First-principles data

CaAgAs (Pnma, #62) by r2SCAN meta-GGA → CV at 50 K 29.4 J/(mol K), CV at 100 K 54.9 J/(mol K), CV at 200 K 68.7 J/(mol K), CV at 298 K 72.0 J/(mol K), CV at 600 K 74.1 J/(mol K), CV at 1000 K 74.7 J/(mol K)
TiW4 (I4/m, #87) by PBEsol+DMFT → Sommerfeld parameter γ 6.960 mJ/(mol K²)
SrLa2O4 (Pnma, #62) by r2SCAN meta-GGA → CV at 50 K 37.8 J/(mol K), CV at 100 K 86.1 J/(mol K), CV at 200 K 135.1 J/(mol K), CV at 298 K 154.0 J/(mol K), CV at 600 K 168.7 J/(mol K), CV at 1000 K 172.2 J/(mol K)
Ca3Ni2Ga4 (C2/m, #12) by r2SCAN meta-GGA → E_hull 49 meV per atom, atomisation energy per atom 3.47 eV per atom, total DOS at the Fermi energy 0.48 per eV per atom, unrenormalised electronic heat capacity coefficient 10.17 mJ/(mol K²), theoretical density 4.70 g/cm^3
Ni3PdPt12 (P4/mmm) by r2SCAN meta-GGA → E_hull 10 meV per atom, atomisation energy per atom 5.46 eV per atom, total DOS at the Fermi energy 1.29 per eV per atom, unrenormalised electronic heat capacity coefficient 48.6 mJ/(mol K²), theoretical density 18.76 g/cm^3, formation energy per atom including spin-orbit coupling -0.066 eV per atom
Sc3Te3Se (I4132, #214) by r2SCAN+rVV10 → E_hull 37 meV per atom, atomisation energy per atom 4.81 eV per atom, total DOS at the Fermi energy 0.47 per eV per atom, unrenormalised electronic heat capacity coefficient 7.77 mJ/(mol K²), theoretical density 5.38 g/cm^3, formation energy per atom including spin-orbit coupling -1.542 eV per atom
AuZn2 (Cmcm, #63) by r2SCAN meta-GGA → E_hull 20 meV per atom, atomisation energy per atom 2.30 eV per atom, total DOS at the Fermi energy 0.25 per eV per atom, unrenormalised electronic heat capacity coefficient 1.74 mJ/(mol K²), theoretical density 11.9 g/cm^3, formation energy per atom including spin-orbit coupling -0.188 eV per atom
modified-fluorite RuO2 by r2SCAN meta-GGA → phonon entropy Sph(50 K) 0.9 J/(mol K), phonon entropy Sph(100 K) 6.0 J/(mol K), phonon entropy Sph(200 K) 22.8 J/(mol K), phonon entropy Sph(298 K) 41.1 J/(mol K), phonon entropy Sph(600 K) 84.0 J/(mol K), phonon entropy Sph(1000 K) 120.0 J/(mol K)